r²SCAN run on Mn4Pd5Au (space group C2/m) finished: distance to the convex hull = 15 meV atom⁻¹, E_coh = 4.17 eV atom⁻¹, density of states at the Fermi level = 0.18 per eV per atom, Sommerfeld parameter γ from the bare DOS at E_F = 4.2 mJ/(mol K²), ρ_calc = 10.46 g/cc, formation energy per atom including spin-orbit coupling = -0.490 eV atom⁻¹
r²SCAN run on Y12Pt6In (space group Im-3) finished: distance to the convex hull = 72 meV atom⁻¹, E_coh = 5.45 eV atom⁻¹, density of states at the Fermi level = 0.84 per eV per atom, Sommerfeld parameter γ from the bare DOS at E_F = 37.8 mJ/(mol K²), ρ_calc = 7.83 g/cc, formation energy per atom including spin-orbit coupling = -0.914 eV atom⁻¹
r²SCAN run on MgHfCoIr (space group F-43m) finished: distance to the convex hull = 17 meV atom⁻¹, E_coh = 5.53 eV atom⁻¹, density of states at the Fermi level = 0.36 per eV per atom, Sommerfeld parameter γ from the bare DOS at E_F = 3.44 mJ/(mol K²), ρ_calc = 12.2 g/cc, formation energy per atom including spin-orbit coupling = -0.552 eV atom⁻¹
PBEsol+DMFT run on RhNi3(111) (space group Pm-3m), 4.1 Å film finished: electronic heat capacity coefficient = 74.36 mJ/(mol K²)